DFT results

According to r2SCAN+U, LaTi2O5 (space group Pmmn) has a net moment of 0.00 μB/atom.